* trigonal calcium manganese phosphide (CaMn₂P₂) (space group P3̄m1, No. 164): r²SCAN mean electron effective mass 0.82 electron masses
* trigonal platinum gallium boride (Pt₂GaB₂) (space group P3̄m1, No. 164): r²SCAN net magnetic moment 0.00 μB per atom
* Cd2Zn3Te5 (space group I-4m2): PBEsol lowest optical phonon at the zone centre (negative if imaginary) 31.99 cm⁻¹
* tetragonal ZrSiSe (001) on cubic HfO₂ (111): r²SCAN+rVV10 (remark: this method failed a lab check: work of separation) work of separation 0.34 J/m²
* tetragonal lutetium cobalt carbide (LuCoC) (space group P4₂/mmc, No. 131): r²SCAN electrons per atom (filled shells, Lu 5d) 2.2, electrons per atom (filled shells, Lu 4f) 14, band centre from the Fermi level (filled shells, Lu 4f) -4.40 eV, electrons per atom (filled shells, Co 3d) 7.6, band centre from the Fermi level (filled shells, Co 3d) -2.60 eV, electrons per atom (filled shells, C 2p) 3.5
* monoclinic copper molybdate (space group C2/c, No. 15): TPSS largest spin moment on one atom 0.607 μB
* orthorhombic LaNi₂PN (space group Cmcm, No. 63): SOGGA11 volume 14.1 Å³ per atom
* tetragonal platinum aluminum chromium oxide (PtAlCrO₆) (space group P4₂nm, No. 102): r²SCAN quadrupole coupling size (Cr) 22.6 MHz, highest NQR line (Cr) 12.0 MHz
* Rh3Cu (space group R-3m): r²SCAN formation energy 0.03 eV per atom
* KYMgBr6 (space group P-31c): r²SCAN+rVV10 shifted to the HSE06 gap refractive index at 589 nm (across c) 1.80, refractive index at 589 nm (along c) 1.78
* hexagonal magnesium indium phosphide (MgIn₂P₂) (space group P6₃/mmc, No. 194), (101̄0) slab, 13.6 Å thick: MS0 density of states within about 0.2 eV of the Fermi level 0.418 states/eV per atom
* orthorhombic bismuth scandium oxide (BiScO₄) (space group Cmmm, No. 65), Bi_Sc, chemical potentials set by the host's decomposition products: r²SCAN with HSE06 band edges (remark: further charges may be stable) formation energy with Fermi level at valence band top (charge +2) -2.71 eV
* orthorhombic Cu₂GeTe₂S (space group Imm2, No. 44): r²SCAN net magnetic moment 0.00 μB per atom
* orthorhombic intermetallic Ca₃Mg₂In₉ (space group Immm, No. 71): r²SCAN nearest neighbours (In–In) 2.86 Å, nearest neighbours (Mg–In) 2.95 Å, nearest neighbours (Ca–In) 3.39 Å
* orthorhombic intermetallic ThPd₄ (space group Imma, No. 74): r²SCAN, with independent particles film's extinction coefficient k at 365 nm 2.64, film's refractive index n at 365 nm 2.99
* chalcopyrite BeGeAs₂, Ge_As, at the defect's most favorable μ limit: r²SCAN with HSE06 band edges formation energy with Fermi level at valence band top (charge 0) 1.03 eV, formation energy with Fermi level at valence band top (charge -1) 1.27 eV
* hexagonal lanthanum tantalum silicide (LaTaSi₃) (space group P6₃/mmc, No. 194), (303̄1) slab: r²SCAN surface energy 1.56 J/m²
* trigonal tantalum vanadium tin silicide (Ta₄V₆SnSi) (space group P3̄m1, No. 164): MS2 (remark: doubtful: it includes the strain energy of another functional's geometry) formation energy -0.19 eV per atom
* tetragonal MoSi₂ (001) on cubic GaP (110): r²SCAN+rVV10 shortest distance across 2.28 Å, interface dipole -0.29 eV
* monoclinic Sn₂Si₈GeC (space group Cm, No. 8): HSE06 longitudinal speed of sound in a polycrystal 6.932 km/s, transverse speed of sound in a polycrystal 4.149 km/s, elastic Debye temperature 499.0 K
* monoclinic gallium aluminum antimonide (Ga₂Al₃Sb₅) (space group Cm, No. 8): HSE06 density 4.714 g/cm³, mean distance to the nearest neighbour 2.663 Å, lattice constant a 14.44 Å, lattice constant b 4.359 Å, lattice constant c 10.66 Å, β of the conventional cell 119.5 °
* monoclinic Nb₂SiSe₄ (space group P2₁/c, No. 14): r²SCAN+rVV10 energy above hull 0.0 meV/atom, cohesive energy 5.07 eV/atom, density 5.84 g/cm³
* tetragonal sodium zinc arsenide (NaZnAs) (space group P4/nmm, No. 129): HSE06 computed least direct gap 1.28 eV
* rhombohedral intermetallic Mg₄Pd₂PtAu (space group R3̄m, No. 166): r²SCAN states at Fermi level with spin-orbit coupling 0.32 per eV per atom
* rhombohedral calcium yttrium scandium selenide (Ca₃Y₃ScSe₈) (space group R3̄m, No. 166): r²SCAN+rVV10 shear modulus 39.1 GPa, Young's modulus 96.5 GPa, Poisson ratio 0.23, density 4.61 g/cm³, hydrostatic bulk modulus 60.4 GPa, universal anisotropy index 0.81
* triclinic C₁₂H₁₂CdCl₂N₂O₂ (space group P1̄, No. 2), V_O, chemical potentials set by the host's decomposition products: r²SCAN+rVV10 with HSE06 band edges formation energy with Fermi level in mid gap 0.28 eV
* tetragonal intermetallic Zr₂CoAl₈ (space group P4/mmm, No. 123): SCAN volume 16.2 Å³ per atom
* monoclinic ZrSeS₂ (space group P2₁/m, No. 11), at a temperature of 600 K: r²SCAN+rVV10 median speed (heat carriers along the best direction) 2.5 km/s, median lifetime (heat carriers along the best direction) 9.8 ps
* triclinic Ta₂Nb₂GeP₇ (space group P1, No. 1): HSE06 density of states within about 0.4 eV of the Fermi level 0.239 states/eV per atom
* triclinic C₃₈H₃₀Ge₂O₂Pt (space group P1̄, No. 2): r²SCAN+rVV10 energy above hull 223 meV/atom, cohesive energy 5.25 eV/atom, density 1.87 g/cm³, formation energy with spin-orbit coupling 0.000 eV/atom
* cubic rubidium zinc fluoride (Rb₂ZnF₆) (space group Fm3̄m, No. 225): HISS (remark: doubtful: the run may have ended in a false, metastable or unconverged electronic or spin state; without LO-TO splitting) highest zone-center phonon frequency 487 cm⁻¹
* orthorhombic yttrium palladium germanide (Y₂Pd₃Ge₅) (space group Ibam, No. 72): r²SCAN nearest neighbours (Pd–Ge) 2.40 Å, nearest neighbours (Y–Ge) 3.01 Å